First-principles data

With r2SCAN, we obtain for Tl2BiF5 (space group Immm) a calculated E_gap of 4.0 eV.
With r2SCAN, we obtain for α-Hf2O(PO4)2 a cohesive energy including spin-orbit coupling of 6.53 eV per atom.
Calculations on Cs3Y2(NH2)9 (space group R-3c) with r2SCAN yield a band gap pressure coefficient of 255 meV/GPa, a calculated derivative of the band gap with respect to ln V of -4.53 eV, a calculated slope of the minimum direct gap vs. ln(V/V0) of -4.53 eV and a bulk modulus under hydrostatic loading of 17.7 GPa.
Calculations on rhombohedral CsAcTeSe (space group #160) with HSE06+BSE yield a ground-state direct-exciton binding energy of 0.447 eV and a lowest optically allowed excitonic transition energy of 2.595 eV.
With r2SCAN+rVV10 with HSE06 band edges, we obtain for the Cu2ZnGeTe4(100)/BiCuS2(001) interface a valence band offset (Cu2ZnGeTe4 relative to BiCuS2) of 1.06 eV.
Calculations on rhombohedral TlZn4Sb3O12 (space group #146) with HSE06 yield a calculated minimum vertical gap between the valence and conduction bands of 3.99 eV, a calculated fundamental gap including spin–orbit effects of 3.30 eV and a calculated SOC-corrected minimum direct gap of 3.98 eV.
With SevenNet-0 (machine-learned potential), we obtain for SrMg2Ti2O7 (space group P1) an isotropic aggregate VS of 3.695 km/s and a Debye temperature (elastic) of 543.0 K.
Calculations on Ca2NiC2 (space group C2/c) with r2SCAN yield a formation energy from the elements of -0.2 eV per atom.
Calculations on a cadmium monovacancy (V_{Cd}) in orthorhombic ordered CdTe0.75S0.25 (space group #25) (Wyckoff 1b, (x, y, z) = (0, 0.5, 0.06)) with r2SCAN+rVV10 with HSE06 band edges yield an unpaired-spin count for q = 0 of 0.00, an unpaired-spin count for q = -1 of 1 and an unpaired-spin count for q = -2 of 0.00.
Calculations on LiCeOS (space group P4/nmm) with r2SCAN yield a hull distance of 10 meV per atom, an E_coh of 5.51 eV per atom and a density of 4.72 g cm⁻³.
With r2SCAN+U, we obtain for trigonal Sr3Fe2HfO9 (space group #164) a formation energy from the elements of -2.7 eV per atom.
Calculations on NOClF4 (space group I4cm) (at 3 GPa) with HSE06+D3 yield a min. optical phonon freq. at Γ (imag. as negative) of 63.28 cm⁻¹.
Calculations on monoclinic Ba2TmPaS6 (space group #14) with HSE06 (remark: 4f levels left out) yield a calculated minimum vertical gap between the valence and conduction bands of 3.19 eV, a calculated fundamental gap including spin–orbit effects of 2.88 eV and a calculated SOC-corrected minimum direct gap of 2.97 eV.
Calculations on Ni5AlAs2 (space group Immm) with r2SCAN yield a DOS(EF) of 0.69 per eV per atom.
Calculations on monoclinic La2MgPdO6 (space group #14) with r2SCAN yield an unsigned quadrupole coupling constant (QCC) of Mg of 0.390 MHz and a Mg NQR frequency ν_NQR (highest line) of 0.105 MHz.
With r2SCAN+rVV10, we obtain for Cu2IBr (space group I-42d) a hull distance of 44 meV per atom, an E_coh of 3.03 eV per atom, a density of 5.68 g cm⁻³ and a formation energy E_f calculated with spin–orbit coupling (SOC) of -0.221 eV per atom.
Calculations on monoclinic RbLiCuAs (space group #11) with r2SCAN yield a G_VRH of 11.62 GPa, a VRH Young's modulus of 30.21 GPa, a ν (Hill average) of 0.300, an aggregate compressional wave velocity VP of 3.299 km/s, an isotropic aggregate VS of 1.765 km/s and a Debye temperature (elastic) of 198.9 K.
Calculations on monoclinic PdAgSb4 (space group #14) with r2SCAN yield a Pd-site Vzz of -1.81 ×10²¹ V/m², an asymmetry parameter η of the Pd EFG tensor of 0.16, an unsigned quadrupole coupling constant (QCC) of Pd of 28.9 MHz, a Pd NQR frequency ν_NQR (highest line) of 8.61 MHz, an Ag-site Vzz of 0.62 ×10²¹ V/m² and an asymmetry parameter η of the Ag EFG tensor of 0.16.
Calculations on orthorhombic KBi3O4Cl2 (space group #63) with r2SCAN yield an avg. Bader charge (K) of 0.84 e, an avg. Bader charge (Bi) of 1.89 e, an avg. Bader charge (O) of -1.23 e and an avg. Bader charge (Cl) of -0.80 e.
Calculations on trigonal KAgGeF6 (space group #149) with r2SCAN yield a formation energy from the elements of -2.5 eV per atom.
With r2SCAN, we obtain for the (110) surface of ScAu2In (space group Fm-3m) (ending in ScAu2In over ScAu2In) a WF of 4.2 eV.
With r2SCAN, we obtain for monoclinic BaCaCuF7 (space group #14) a hole band mass in a direction inclined at 6° to [100] of 10 m₀ and a hole effective mass mh* at 6° from the (001) normal of 27 m₀.
Calculations on rhombohedral ordered PbS0.25Se0.5Te0.25 (space group #160) (pressurized to 1.5 GPa) with r2SCAN yield a min. optical phonon freq. at Γ (imag. as negative) of 35.09 cm⁻¹.
Calculations on monoclinic Cs2MgU2S6 (space group #12) with HSE06 yield a calculated E_gap of 2.3 eV.
With r2SCAN+rVV10, we obtain for monoclinic ordered Sn0.25Ge0.75S (space group #6) a mh* (DOS) of 1.7 m₀, an effective density of states in the valence band at 300 K of 5.5e+19 cm^-3 and an energy separation between the two highest valence bands of 0.17 eV.
Calculations on a (010) slab of orthorhombic ScGe (space group #63) (top layer Sc, then Ge) with r2SCAN yield an outward displacement of the outermost Sc atoms relative to the slab centre of -0.13 Å.
With r2SCAN+U ΔSCF, scaled to measurement, we obtain for monoclinic Ba4Sr4Y4Al3SiO17N2F (space group #8) (site: Y2) an estimated E_abs (Ce³⁺, lowest 4f→5d) of 2.19 eV.
With r2SCAN with HSE06 band edges, we obtain for interstitial arsenic (As_{i}) in chalcopyrite CdSiAs2 (space group #122) a donor level (+/0) above Ev of 0.83 eV, a donor level (+/0) below Ec of 0.60 eV, an acceptor level (0/-) above Ev of 1.04 eV and an acceptor level (0/-) below Ec of 0.39 eV.
With r2SCAN, we obtain for cubic CeCu6O8I (space group #225) a DOS at EF with SOC of 0.10 per eV per atom.
Calculations on a random alloy of Nb3SeS3 (space group P63/m) with r2SCAN yield a formation energy from the elements of -1.2 eV per atom.
Calculations on tetragonal Na3BiS4 (space group #121) with r2SCAN (remark: doubtful) yield a harmonic mean of the directional hole effective masses of 2.108 m₀.
Calculations on monoclinic RuBrCl5 (space group #15) with r2SCAN+rVV10 yield a magnetic moment per atom of 0.0 μB/atom.